DFT results

r2SCAN predicts that SrTi(BO3)2 (R-3) has a specific heat capacity at constant volume c_V (T = 298 K) of 0.630 J/(g K).
r2SCAN gives the 119Sn Mössbauer spectrum of MnSn2SbO8 (Cmmm) a Sn Mössbauer isomer shift with respect to CaSnO3 or SnO2 of 0.05 mm/s, a nuclear quadrupole splitting of Sn of -0.51 mm/s, an EFG tensor eigenvalue V_zz for Sn of 6.17 ×10²¹ V/m² and a η of the EFG at Sn of 0.14.
GW (G0W0@r²SCAN) gives β-nickel oxalate a calculated minimum direct band gap of 5.39 eV, a calculated E_g^SOC of 5.34 eV, a quasi-particle pole strength at the valence band top of 0.71 and a quasiparticle renormalization factor Z at the CBM of 0.78.
r2SCAN gives ordered SnS0.25Te0.75 (R-3m) (+1% uniaxial deformation along [11-20]) a lowest q = 0 optical phonon frequency ν_opt (minus sign if imaginary) of -74.99 cm⁻¹.